We ran r2SCAN on Cs₂Pt [Fm-3m, no. 225] and found that its unit cell volume is 541.5 Å³ and its number of atoms in the cell is 12.

When In₅BAs₄Sb₂ [P3m1, no. 156] is calculated with r2SCAN, the cell volume V (12 atoms) is 340.2 Å³ and the volume per atom is 28.35 Å³.

We ran PBE+D3 on HoIr [Pm-3m] and found that its volume of the conventional unit cell (2 atoms) is 38.34 Å³ and its volume per atom is 19.17 Å³.

When Ca₃V₂O₇ [I4/mmm, no. 139] is calculated with PET-MAD-S 1.6 (machine-learned potential), the cell volume is 272.1 Å³, the number of formula units Z is 2 and the volume per atom is 11.34 Å³.

We ran r2SCAN on BaRh₄As₁₂ [Im-3, no. 204] and found that its unit cell volume is 642.3 Å³, its number of formula units Z is 2 and its volume per atom is 18.89 Å³.

When CuAu-I ordered InGaAs₂ [P-4m2, no. 115] is calculated with PET-MAD-S 1.6 (machine-learned potential), the unit cell volume is 102.3 Å³ and the number of atoms in the cell is 4.

We ran MACE-MPA-0 (machine-learned potential) on K₂PtC₂ [P-3m1, no. 164] and found that its cell volume V is 121.8 Å³ and its number of atoms in the cell is 5.

We ran SevenNet-l3i5 (machine-learned potential) on Au₂AgSb [P-6m2, no. 187] and found that its unit cell volume (4 atoms) is 80.99 Å³.

We ran WC on Mn₂Cu₂N [P4/mmm, no. 123] and found that its unit cell volume (Z = 1) is 56.50 Å³.

When KBaTa₂O₆ [P4/mmm, no. 123] is calculated with r2SCAN, the unit cell volume (Z = 1) is 132.3 Å³.

We ran CHGNet 0.3.0 (machine-learned potential) on cubic perovskite CsGeI₃ and found that its unit cell volume (Z = 1) is 217.9 Å³ and its volume per atom is 43.57 Å³.

We ran PET-OMat-S (machine-learned potential) on Ta2RuCo [P4/mmm] (remark: not the ground state) and found that its volume of the unit cell is 61.14 Å³ and its number of atoms in the cell is 4.

When TlSb₃O₄I₂ [Amm2, no. 38] is calculated with r2SCAN, the unit cell volume is 449.6 Å³, the number of formula units Z is 2 and the volume per atom is 22.48 Å³.

When Ba₅GeBr₅ [C2/m, no. 12] is calculated with r²SCAN+rVV10, the unit cell volume is 873.4 Å³, the number of formula units Z is 2 and the volume per atom is 39.70 Å³.

When YGaSb₂ [C222₁, no. 20] is calculated with PBEsol, the unit-cell volume (16 atoms) is 393.5 Å³.

When Sn3Ge3N8 [Pm] is calculated with PET-MAD-S 1.6 (machine-learned potential), the unit cell volume is 201.3 Å³, the number of atoms in the cell is 14 and the volume per atom is 14.38 Å³.

When WMoSe4 [P-6m2] is calculated with PBE+D3(BJ), the volume of the unit cell is 118.8 Å³ and the number of formula units Z is 1.

When RbLiSO [P3m1, no. 156] is calculated with SevenNet-0 (machine-learned potential), the unit cell volume (Z = 2) is 196.5 Å³.

We ran PET-OMat-S+D3(BJ) (machine-learned potential) on MnBi₂Te₄ [R-3m, no. 166] and found that its cell volume V (hexagonal axes) is 643.8 Å³, its number of atoms in the cell is 21 and its volume per atom is 30.65 Å³.

We ran PBE0 on Ca₁₆Hf₁₅PoO₄₈ [P-1, no. 2] and found that its unit-cell volume (80 atoms) is 1026 Å³.

When LiSr₅GdMg₅O₁₂ [P2₁, no. 4] is calculated with r2SCAN, the unit-cell volume is 624.5 Å³, the number of formula units Z is 2 and the volume per atom is 13.01 Å³.

When ZnZrO₃ [R3c, no. 161] is calculated with MACE-MPA-0+D3(BJ) (machine-learned potential), the unit cell volume (hexagonal axes) is 359.2 Å³, the number of atoms in the cell is 30 and the volume per atom is 11.97 Å³.

When Mg3Hg5S7Se [P3m1] is calculated with SG4, the volume of the unit cell (16 atoms) is 395.7 Å³ and the volume per atom is 24.73 Å³.

We ran r2SCAN on Sr₂Cu₂IrO₅ [Pnnm, no. 58] and found that its volume of the conventional unit cell is 279.6 Å³ and its number of formula units Z is 2.